CrBa3O6 (Cmc2_1, no. 36) | r2SCAN | constant-volume specific heat capacity at 298 K 0.362 kJ/(kg K)
defect chalcopyrite cadmium indium telluride | r2SCAN+rVV10 | constant-volume specific heat capacity at 298 K 0.199 kJ/(kg K)
strontium uranate (SrUO4) (Pbcm, no. 57) | r2SCAN | constant-volume specific heat capacity at 298 K 0.316 kJ/(kg K)
Au3K3As2 (R-3m, no. 166) | r2SCAN+rVV10 | constant-volume specific heat capacity at 298 K 0.226 kJ/(kg K)
BiYO4 (P2_1/c, no. 14) | r2SCAN | constant-volume specific heat capacity at 298 K 0.329 kJ/(kg K)
Zn4KSb3O12 (R3, no. 146) | r2SCAN | constant-volume specific heat capacity at 298 K 0.444 kJ/(kg K)
NiSeO2 (P1) | r2SCAN+U | constant-volume specific heat capacity at 298 K 0.477 kJ/(kg K)
KHoC2O6 (C2/c, no. 15) | r2SCAN | constant-volume specific heat capacity at 298 K 0.498 kJ/(kg K)